{"formula": "As₂OS₂", "sg": "P1", "xc": "r²SCAN+rVV10", "unit-cell volume [Å³]": 205.9, "number of formula units Z": 2}
{"formula": "CdScTa", "sg": "Fmm2", "xc": "PBEsol", "unit-cell volume [Å³]": 234.5, "number of atoms in the cell": 12}
{"formula": "chalcopyrite ZnGeAs2", "sg": "I-42d", "xc": "revTPSS", "conventional cell volume [Å³]": 361.3, "number of formula units Z": 4}
{"formula": "LiBa₄GaSb₄", "sg": "I222", "xc": "r²SCAN+rVV10", "cell volume V (Z = 2) [Å³]": 721.0}
{"formula": "Pd₂BiSb", "sg": "P-6m2", "xc": "r2SCAN", "volume of the conventional unit cell (Z = 1) [Å³]": 86.60}
{"formula": "K₂Mn₄FeAlO₁₂", "sg": "C2/m", "xc": "r²SCAN+U", "cell volume (Z = 2) [Å³]": 550.8}
{"formula": "RhV2Te6", "sg": "C2/m", "xc": "r²SCAN+rVV10", "unit cell volume [Å³]": 459.9, "number of formula units Z": 2}
{"formula": "W₂MoPt", "sg": "Pmmm", "xc": "MACE-MPA-0 (machine-learned potential)", "volume of the conventional unit cell (Z = 1) [Å³]": 63.08}
{"formula": "Ba₂PtAu", "sg": "Amm2", "xc": "optB88-vdW", "cell volume V (Z = 2) [Å³]": 248.9}
{"formula": "Li₂SnMg₂Te₄", "sg": "C2/m", "xc": "r2SCAN", "conventional cell volume [Å³]": 566.9, "number of formula units Z": 2}
{"formula": "Ga2Al2As3Sb", "sg": "C2", "xc": "PET-OMAD-S+D3(BJ) (machine-learned potential)", "unit cell volume [Å³]": 375.6, "number of formula units Z": 2}
{"formula": "YB₆ (yttrium hexaboride)", "sg": "Pm-3m", "xc": "PBEsol", "unit cell volume (7 atoms) [Å³]": 67.77}
{"formula": "CaCoAuGe₂", "sg": "F222", "xc": "HSE06", "remark": "doubtful", "volume of the conventional unit cell (20 atoms) [Å³]": 381.2}
{"formula": "Na₄(O₂)F₆", "sg": "P-1", "xc": "r2SCAN", "unit cell volume [Å³]": 158.6, "number of atoms in the cell": 12, "volume per atom [Å³]": 13.22}
{"formula": "Mn₃Co₂Ni", "sg": "P4/mmm", "xc": "MEAM (force field)", "unit-cell volume [Å³]": 68.73, "number of atoms in the cell": 6}
{"formula": "ZrIr2Pt", "sg": "P4/mmm", "xc": "PET-OMat-S (machine-learned potential)", "unit cell volume [Å³]": 63.73, "number of atoms in the cell": 4}
{"formula": "LaPbO₂Cl", "sg": "P2₁/m", "xc": "HSE06", "conventional cell volume (10 atoms) [Å³]": 228.8}
{"formula": "Tl₂Ge₂O₇", "sg": "P2₁/c", "xc": "r2SCAN", "unit-cell volume (22 atoms) [Å³]": 302.5}
{"formula": "Co9Pd2Al5Te2", "sg": "I4/mmm", "xc": "r2SCAN", "conventional cell volume [Å³]": 480.6, "number of atoms in the cell": 36}
{"formula": "SnSb (tin antimonide)", "sg": "I4mm", "xc": "r²SCAN+rVV10", "cell volume V [Å³]": 119.2, "number of atoms in the cell": 4}
{"formula": "CsMnSe₂", "sg": "Immm", "xc": "r²SCAN+rVV10", "cell volume (16 atoms) [Å³]": 517.1}
{"formula": "CuIrNiAl", "sg": "R3m", "xc": "SevenNet-l3i5 (machine-learned potential)", "unit cell volume (hexagonal axes) [Å³]": 302.7, "number of atoms in the cell": 24}
{"formula": "Ba16Al31SbO64", "sg": "P1", "xc": "r2SCAN", "unit cell volume (112 atoms) [Å³]": 1671, "volume per atom [Å³]": 14.92}
{"formula": "Tb₂ThAl₆", "sg": "I4₁/amd", "xc": "r2SCAN", "volume of the unit cell [Å³]": 747.0, "number of atoms in the cell": 36}